Pd2Cu13 (P-1) was studied in HISS, where its mean density of states in a window of roughly ±0.4 eV centred on EF equals 0.232 states/eV per atom.
ScCo2Si2 (I4/mmm) was studied in LDA, where its mean density of states in a window of roughly ±0.4 eV centred on EF equals 0.561 states/eV per atom.
W4NiIr5Co6 (P1) (closely spaced impurity pair) was studied in r²SCAN+rVV10, where its mean density of states in a window of roughly ±0.4 eV centred on EF equals 0.569 states/eV per atom, its degree of spin polarisation around EF equals 6.54 %, its cell spin magnetic moment equals 12.58 μB and its largest single-site spin moment (m_max) equals 1.462 μB.
Within LDA, an I-for-Se substitution (site 1 of 7) in ordered PtS0.25Se1.75 (P3m1) (1 in every 21 substituted) is found to have a mean density of states in a window of roughly ±0.4 eV centred on EF of 0.302 states/eV per atom.
Within BEEF-vdW, a neutral N vacancy (site 6 of 7) in Hf2Zr4TiN7 (Cm) (42-atom cell) is found to have a mean density of states in a window of roughly ±0.4 eV centred on EF of 0.364 states/eV per atom.
Within BEEF-vdW, RuCo4In3 (P4/mmm) is found to have a mean density of states in a window of roughly ±0.4 eV centred on EF of 0.873 states/eV per atom, a degree of spin polarisation around EF of -23.08 % and a largest single-site spin moment (m_max) of 1.495 μB.
Within mBEEF, Ta2RuAl3 (P63/mmc) is found to have a mean density of states in a window of roughly ±0.4 eV centred on EF of 0.613 states/eV per atom.
Au substituting for Rh (site 1 of 3) in Y2Rh4AlGe3 (P-4m2) (25% Au) was studied in r2SCAN, where its mean density of states in a window of roughly ±0.4 eV centred on EF equals 0.578 states/eV per atom.
V3Ru (Cmcm) was studied in OFR2, where its mean density of states in a window of roughly ±0.4 eV centred on EF equals 0.709 states/eV per atom.
A (0001)-oriented surface of Co2Se3 (cobalt sesquiselenide) (R-3c) (5.2-Å-thick slab) was studied in MS-PBEl, where its mean density of states in a window of roughly ±0.4 eV centred on EF equals 0.618 states/eV per atom, its degree of spin polarisation around EF equals 56.44 % and its largest single-site spin moment (m_max) equals 1.291 μB.
Ti5TaAl2C4 (P-3m1) was studied in r2SCAN, where its mean density of states in a window of roughly ±0.4 eV centred on EF equals 0.327 states/eV per atom.
A neutral Mg-site vacancy (5-fold site) in CaMg4Rh (Pmma) (simulation box of 24 atoms) was studied in optB86b-vdW, where its mean density of states in a window of roughly ±0.4 eV centred on EF equals 0.535 states/eV per atom.
Within HSE06, Mn substituting for Ni in Zr4NiGa (I422) (1 in 4) is found to have a mean density of states in a window of roughly ±0.4 eV centred on EF of 0.788 states/eV per atom, a degree of spin polarisation around EF of 0.41 %, a cell spin magnetic moment of 1.603 μB and a largest single-site spin moment (m_max) of 3.684 μB.
A neutral Y-site vacancy in Y2Fe2CSi2 (C2/m) (simulation box of 28 atoms) was studied in r2SCAN, where its mean density of states in a window of roughly ±0.4 eV centred on EF equals 0.459 states/eV per atom.
Sc4Bi3Se (Cmmm) (ordered variant in Cmmm) was studied in r2SCAN, where its mean density of states in a window of roughly ±0.4 eV centred on EF equals 0.397 states/eV per atom.
Nb3Mo2WB6 (C2) was studied in MS0, where its mean density of states in a window of roughly ±0.4 eV centred on EF equals 0.346 states/eV per atom.
ordered WS0.5Se1.5 (P-3m1) was studied in rVV10, where its mean density of states in a window of roughly ±0.4 eV centred on EF equals 0.500 states/eV per atom.
Within SOGGA, CdSiAs2 (cadmium silicon arsenide) (P-4m2) is found to have a mean density of states in a window of roughly ±0.4 eV centred on EF of 0.164 states/eV per atom.
Within LDA, PdAu (Fd-3m) (2:2 superlattice) is found to have a mean density of states in a window of roughly ±0.4 eV centred on EF of 0.753 states/eV per atom.
CaGa2Sn (P4/mmm) was studied in rSCAN, where its mean density of states in a window of roughly ±0.4 eV centred on EF equals 0.444 states/eV per atom.
A Ru-for-Rh substitution (site 2 of 5) in CrFeRh14 (P4/mmm) (1 in every 28 substituted) was studied in PBEsol, where its mean density of states in a window of roughly ±0.4 eV centred on EF equals 1.228 states/eV per atom, its degree of spin polarisation around EF equals 8.45 %, its cell spin magnetic moment equals 7.746 μB and its largest single-site spin moment (m_max) equals 2.788 μB.
HfNbCS (P-3m1) was studied in r²SCAN-L, where its mean density of states in a window of roughly ±0.4 eV centred on EF equals 0.331 states/eV per atom.
Within PBEsol, Ru (ruthenium metal) (R-3m) is found to have a mean density of states in a window of roughly ±0.4 eV centred on EF of 0.875 states/eV per atom.
CrRhPtPd (P4mm) was studied in vdW-DF-cx, where its mean density of states in a window of roughly ±0.4 eV centred on EF equals 1.032 states/eV per atom and its largest single-site spin moment (m_max) equals 2.090 μB.
An In-for-Zn substitution in Zr5Zn (P4/mmm) (25% In substitution) was studied in HSE03, where its mean density of states in a window of roughly ±0.4 eV centred on EF equals 1.020 states/eV per atom.
Within LDA, Ir substituting for Ti in AlB2-type TiB2 (P6/mmm) (1 in 8) is found to have a mean density of states in a window of roughly ±0.4 eV centred on EF of 0.248 states/eV per atom.
A Li-for-Ag substitution in BaSr2Ag6 (P6/mmm) (1 in every 18 substituted) was studied in optPBE-vdW, where its mean density of states in a window of roughly ±0.4 eV centred on EF equals 0.424 states/eV per atom.
Within AM05, ZrNbC (P-3m1) (under an applied pressure of 10 GPa) is found to have a mean density of states in a window of roughly ±0.4 eV centred on EF of 0.714 states/eV per atom.
Within HSE06, Zr8NiPtAlGa (P422) (1:1 superlattice) is found to have a mean density of states in a window of roughly ±0.4 eV centred on EF of 0.932 states/eV per atom.
Within HSE06, TaCoSe5 (Cmcm) (+2.25% uniaxial strain along [100], other dimensions held) is found to have a mean density of states in a window of roughly ±0.4 eV centred on EF of 0.347 states/eV per atom.
Within WC, CsNiS2 (R-3m) is found to have a mean density of states in a window of roughly ±0.4 eV centred on EF of 0.665 states/eV per atom, a degree of spin polarisation around EF of 42.85 % and a largest single-site spin moment (m_max) of 0.575 μB.
An As-for-Te substitution in Cu2ZnSnSe3Te (Cm) (1 in every 4 substituted) was studied in r2SCAN, where its mean density of states in a window of roughly ±0.4 eV centred on EF equals 0.267 states/eV per atom.